Computed values

We ran PBEsol+D3 on AgGaSeTe in Cc, #9 (remark: doubtful: this method may have relaxed the cell to another structure than the given one) and found that its unit-cell volume is 425.9 Å³, its number of formula units Z is 4 and its volume per atom is 26.62 Å³. When ZrB12 in Fm-3m, #225 is calculated with RPBE, the unit-cell volume is 412.4 Å³, the number of atoms in the cell is 52 and the volume per atom is 7.930 Å³. We ran PBE0 on LuNi in Pnma, #62 and found that its unit-cell volume (8 atoms) is 150.6 Å³. When MgCd3Se4 in C2/m, #12 is calculated with OFR2, the unit-cell volume (16 atoms) is 349.6 Å³. When CaGa2SnO6 in R-3 is calculated with HISS, the unit-cell volume (hexagonal axes, 30 atoms) is 382.2 Å³. We ran r2SCAN+rVV10 on Mo8BS16Br3 in R32, #155 and found that its unit-cell volume (hexagonal axes) is 1696 Å³ and its number of atoms in the cell is 84. When Heusler Co2MnGa in Fm-3m, #225 is calculated with r2SCAN, the unit-cell volume (16 atoms) is 182.9 Å³. We ran r2SCAN+rVV10 on YBO3 in R-3c and found that its unit-cell volume (hexagonal axes) is 353.4 Å³, its number of formula units Z is 6 and its volume per atom is 11.78 Å³.